compound	symmetry	theory	remark	result
monoclinic Cs₄IrO₄	C2/m	LDA	other calculations of this phase find no net moment	net moment m per formula unit 3.00 μB
cubic PdSbAs	P2₁3	r²SCAN+rVV10	-	magnetic moment per formula unit 0.00 μB
cubic CuF	F4̄3m	PBE+D3	-	total magnetic moment per formula unit 0.00 μB
trigonal Co₂UO₆	P3̄1m	HSE06	-	magnetic moment 0.00 μB per formula unit
monoclinic SrLaO₂(O₂)	Cm	r2SCAN	the magnetic order is undecided	total magnetization 1.00 μB per formula unit
orthorhombic CdBrF	Pmmn	r²SCAN+D4	-	net moment m per formula unit 0.00 μB
monoclinic CrSiP₂ON₅	Cm	r2SCAN	-	net moment 0.00 μB/formula unit
Sc3CoSi2Ge	Pnma	PBE	-	total magnetization 0.00 μB per formula unit
Fe10OF19	Amm2	r²SCAN+U	-	total magnetic moment per formula unit 1.00 μB
cubic Ba₂CdTe	Fm3̄m	r²SCAN+rVV10	-	net magnetic moment 0.00 μB/formula unit
tetragonal Hf₃Se	I4̄	r2SCAN	-	total magnetic moment 0.00 μB per formula unit
tetragonal MnCo₄Ga₅	P4/mmm	HSE06	other calculations of this phase find no net moment	total magnetic moment 6.50 μB/formula unit
hexagonal Rb₂Pt₃Tl₅	P6/mmm	r2SCAN	-	total magnetization 0.00 μB per formula unit
monoclinic VSnSe₃Te	Cm	r²SCAN+D3(BJ)	another spin order may be lower	net moment per formula unit 1.44 μB
CuInW2O8	C2/c	r2SCAN	-	total spin moment 0.00 μB per formula unit
rhombohedral NbSeS	R3m	rev-vdW-DF2	-	magnetic moment 0.00 μB/formula unit
RuBeSi	I4mm	r2SCAN	-	total magnetic moment 0.00 μB per formula unit
monoclinic Ca₂Ti₂MnO₈	C2/m	optB88-vdW	another spin order may be lower	magnetic moment 3.00 μB per formula unit
SrAg2GeS4	I222	r2SCAN	-	total spin moment 0.00 μB/formula unit
orthorhombic Ca₅Al₂Si₂N₈	Pbcn	r2SCAN	-	net magnetic moment 0.00 μB per formula unit
Rb2CuNiCl6	P-3m1	PBEsol	another spin order may be lower	magnetic moment per formula unit 2.04 μB
orthorhombic BaPdO₂	Cmcm	r²SCAN+rVV10	-	net moment 0.00 μB/formula unit
rhombohedral Li₄TaCo₃O₈	R3̄m	r²SCANh	another spin order may be lower	net moment m per formula unit 10.00 μB
La2MgGa2O7	P-421m	r2SCAN	-	net magnetic moment 0.00 μB per formula unit
trigonal Ba₂NiC₂	P3̄m1	r2SCAN	-	net moment per formula unit 1.2 μB
K2As	Immm	HSE06	-	total spin moment 0.00 μB/formula unit
rhombohedral LiPaN₂	R3̄m	optB86b-vdW	-	magnetic moment 0.00 μB per formula unit
triclinic Ga₂OCl₄	P1̄	r²SCAN+rVV10	-	net moment m per formula unit 0.00 μB
orthorhombic Rh₆NiAl₅	Cmmm	HSE06	other calculations of this phase find no net moment	total magnetic moment per formula unit 1.87 μB
hexagonal Zr₆PtSb₂	P6̄2m	r2SCAN	-	total spin moment per formula unit 0.00 μB
orthorhombic W₅Ir₂B₁₄	Pmmn	r2SCAN	-	total magnetic moment 0.00 μB/formula unit
tetragonal Li₂LuAlO₄	I4̄2m	r2SCAN	-	net magnetic moment 0.00 μB/formula unit